DFT-r2SCAN run on KCu2NbS4 (Ama2, #40) finished: 44 component of the elastic stiffness tensor in Voigt notation = 6.0 GPa, 55 component of the elastic stiffness tensor in Voigt notation = 8.2 GPa, 66 component of the elastic stiffness tensor in Voigt notation = 7.4 GPa
DFT-r2SCAN run on Ni2Si (Pnma, #62) finished: 44 component of the elastic stiffness tensor in Voigt notation = 62.8 GPa, 55 component of the elastic stiffness tensor in Voigt notation = 59.0 GPa, 66 component of the elastic stiffness tensor in Voigt notation = 79.6 GPa
DFT-r2SCAN run on KGdPdO3 (C2/m) finished: 11 component of the elastic stiffness tensor in Voigt notation = 232 GPa, 12 component of the elastic stiffness tensor in Voigt notation = 71.6 GPa, 13 component of the elastic stiffness tensor in Voigt notation = 40.7 GPa, 22 component of the elastic stiffness tensor in Voigt notation = 280 GPa, 23 component of the elastic stiffness tensor in Voigt notation = 35.4 GPa, 33 component of the elastic stiffness tensor in Voigt notation = 88.4 GPa
DFT-r2SCAN run on ScFe10Si2 (Immm, #71) finished: 11 component of the elastic stiffness tensor in Voigt notation = 262 GPa, 12 component of the elastic stiffness tensor in Voigt notation = 86.2 GPa, 13 component of the elastic stiffness tensor in Voigt notation = 88.6 GPa, 22 component of the elastic stiffness tensor in Voigt notation = 294 GPa, 23 component of the elastic stiffness tensor in Voigt notation = 71.8 GPa, 33 component of the elastic stiffness tensor in Voigt notation = 289 GPa
DFT-r2SCAN run on Ag5ScF8 (C2, #5) finished: 44 component of the elastic stiffness tensor in Voigt notation = 4.5 GPa, 55 component of the elastic stiffness tensor in Voigt notation = 5.2 GPa, 66 component of the elastic stiffness tensor in Voigt notation = 3.7 GPa, 15 component of the elastic stiffness tensor in Voigt notation = -2.3 GPa, 25 component of the elastic stiffness tensor in Voigt notation = -5.0 GPa, 35 component of the elastic stiffness tensor in Voigt notation = -5.2 GPa
r²SCAN+rVV10 run on ZrTeS (C2/m, #12) finished: 46 component of the elastic stiffness tensor in Voigt notation = -11.1 GPa
r²SCAN+U run on Ag4Ni2F9 (C2/c) (remark: elastically unstable) finished: 44 component of the elastic stiffness tensor in Voigt notation = 4.4 GPa, 55 component of the elastic stiffness tensor in Voigt notation = 16.6 GPa, 66 component of the elastic stiffness tensor in Voigt notation = 6.6 GPa, 15 component of the elastic stiffness tensor in Voigt notation = 10.6 GPa, 25 component of the elastic stiffness tensor in Voigt notation = 4.5 GPa, 35 component of the elastic stiffness tensor in Voigt notation = 6.4 GPa
DFT-r2SCAN run on Mg2Rh5B3 (P4/mbm, #127) finished: 11 component of the elastic stiffness tensor in Voigt notation = 312 GPa, 12 component of the elastic stiffness tensor in Voigt notation = 240 GPa, 13 component of the elastic stiffness tensor in Voigt notation = 118 GPa, 33 component of the elastic stiffness tensor in Voigt notation = 462 GPa, 66 component of the elastic stiffness tensor in Voigt notation = 116 GPa
r²SCAN+rVV10 and r²SCAN run on PdP2S6 (C2, #5) finished: 11 component of the elastic stiffness tensor in Voigt notation = 101 GPa, 12 component of the elastic stiffness tensor in Voigt notation = 27.4 GPa, 13 component of the elastic stiffness tensor in Voigt notation = 5.3 GPa, 22 component of the elastic stiffness tensor in Voigt notation = 101 GPa, 23 component of the elastic stiffness tensor in Voigt notation = 5.9 GPa, 33 component of the elastic stiffness tensor in Voigt notation = 33.9 GPa
DFT-r2SCAN run on tetragonal PbTeO3 finished: 16 component of the elastic stiffness tensor in Voigt notation = -7.2 GPa
r²SCAN+rVV10 run on C8H13NO3S (P2_1, #4) finished: 46 component of the elastic stiffness tensor in Voigt notation = -0.7 GPa
r²SCAN+U run on CoMnCr2O6 (R3, #146) finished: 15 component of the elastic stiffness tensor in Voigt notation = -2.4 GPa
r²SCAN+U+rVV10 run on Ni(NO3)2·4H2O (P-1) finished: 44 component of the elastic stiffness tensor in Voigt notation = 14.7 GPa, 55 component of the elastic stiffness tensor in Voigt notation = 17.5 GPa, 66 component of the elastic stiffness tensor in Voigt notation = 16.4 GPa, 14 component of the elastic stiffness tensor in Voigt notation = -0.3 GPa, 15 component of the elastic stiffness tensor in Voigt notation = -2.4 GPa, 16 component of the elastic stiffness tensor in Voigt notation = 2.1 GPa
r²SCAN+rVV10 run on C5H8N4O6 (P-1, #2) finished: 45 component of the elastic stiffness tensor in Voigt notation = 2.8 GPa, 46 component of the elastic stiffness tensor in Voigt notation = -3.8 GPa, 56 component of the elastic stiffness tensor in Voigt notation = -1.9 GPa
r²SCAN+rVV10 run on PdSO4 (Cc) finished: 46 component of the elastic stiffness tensor in Voigt notation = 0.0 GPa
r²SCAN+rVV10 run on NaClO2·3H2O (P-1, #2) finished: 44 component of the elastic stiffness tensor in Voigt notation = 10.1 GPa, 55 component of the elastic stiffness tensor in Voigt notation = 9.5 GPa, 66 component of the elastic stiffness tensor in Voigt notation = 10.3 GPa, 14 component of the elastic stiffness tensor in Voigt notation = -0.7 GPa, 15 component of the elastic stiffness tensor in Voigt notation = 4.0 GPa, 16 component of the elastic stiffness tensor in Voigt notation = 2.8 GPa
DFT-r2SCAN run on Mg3HgS4 (Pmn2_1, #31) finished: 44 component of the elastic stiffness tensor in Voigt notation = 16.9 GPa, 55 component of the elastic stiffness tensor in Voigt notation = 16.9 GPa, 66 component of the elastic stiffness tensor in Voigt notation = 18.5 GPa
DFT-r2SCAN run on Na4ZnP6O18·6H2O (P-1) finished: 24 component of the elastic stiffness tensor in Voigt notation = 0.8 GPa, 25 component of the elastic stiffness tensor in Voigt notation = -2.8 GPa, 26 component of the elastic stiffness tensor in Voigt notation = 0.3 GPa, 34 component of the elastic stiffness tensor in Voigt notation = 1.2 GPa, 35 component of the elastic stiffness tensor in Voigt notation = 8.2 GPa, 36 component of the elastic stiffness tensor in Voigt notation = 2.4 GPa
DFT-r2SCAN run on Ag5SbO5 (C2/m) (remark: elastically unstable) finished: 44 component of the elastic stiffness tensor in Voigt notation = 10.2 GPa, 55 component of the elastic stiffness tensor in Voigt notation = 5.2 GPa, 66 component of the elastic stiffness tensor in Voigt notation = -3.8 GPa, 15 component of the elastic stiffness tensor in Voigt notation = -6.5 GPa, 25 component of the elastic stiffness tensor in Voigt notation = -2.2 GPa, 35 component of the elastic stiffness tensor in Voigt notation = -12.3 GPa
DFT-r2SCAN run on Ca5Zn2Sn (I4/mcm) finished: 11 component of the elastic stiffness tensor in Voigt notation = 51.8 GPa, 12 component of the elastic stiffness tensor in Voigt notation = 22.8 GPa, 13 component of the elastic stiffness tensor in Voigt notation = 26.6 GPa, 33 component of the elastic stiffness tensor in Voigt notation = 40.0 GPa, 44 component of the elastic stiffness tensor in Voigt notation = 26.2 GPa, 66 component of the elastic stiffness tensor in Voigt notation = 19.3 GPa
r²SCAN+rVV10 run on C20H17NO8S2 (P1, #1) finished: 45 component of the elastic stiffness tensor in Voigt notation = 2.9 GPa, 46 component of the elastic stiffness tensor in Voigt notation = -1.7 GPa, 56 component of the elastic stiffness tensor in Voigt notation = 0.5 GPa
DFT-r2SCAN run on Sc3Rh4Ga2 (P-3m1, #164) finished: 11 component of the elastic stiffness tensor in Voigt notation = 238 GPa, 12 component of the elastic stiffness tensor in Voigt notation = 119 GPa, 13 component of the elastic stiffness tensor in Voigt notation = 87.8 GPa, 33 component of the elastic stiffness tensor in Voigt notation = 220 GPa, 44 component of the elastic stiffness tensor in Voigt notation = 67.5 GPa, 14 component of the elastic stiffness tensor in Voigt notation = -12.9 GPa
DFT-r2SCAN run on Ge7Si9 (Pm, #6) finished: 44 component of the elastic stiffness tensor in Voigt notation = 48.4 GPa, 55 component of the elastic stiffness tensor in Voigt notation = 76.8 GPa, 66 component of the elastic stiffness tensor in Voigt notation = 76.5 GPa, 15 component of the elastic stiffness tensor in Voigt notation = 0.2 GPa, 25 component of the elastic stiffness tensor in Voigt notation = 0.1 GPa, 35 component of the elastic stiffness tensor in Voigt notation = 0.0 GPa
r²SCAN+rVV10 and r²SCAN run on PbO (Pmn2_1, #31) finished: 11 component of the elastic stiffness tensor in Voigt notation = 112 GPa, 12 component of the elastic stiffness tensor in Voigt notation = 11.9 GPa, 13 component of the elastic stiffness tensor in Voigt notation = 11.2 GPa, 22 component of the elastic stiffness tensor in Voigt notation = 36.6 GPa, 23 component of the elastic stiffness tensor in Voigt notation = 11.6 GPa, 33 component of the elastic stiffness tensor in Voigt notation = 49.7 GPa